Within r²SCAN disordered spins, GdTi4Fe5 (P4/mmm) (transition: Curie) is found to have a mean-field Curie temperature from disordered local moments of 678 K.
Mn5Co3 (Cmmm) (transition: Curie) was studied in r²SCAN disordered spins, where its mean-field Curie temperature from disordered local moments equals 2035 K.